Calculated properties

r2SCAN+rVV10 gives a (010) slab of AgC₂N₃ [Pnma, no. 62] (terminated by AgC₂N₃ over AgC₂N₃, from the bulk band edges) an E_vac − E_CBM of 2.58 eV.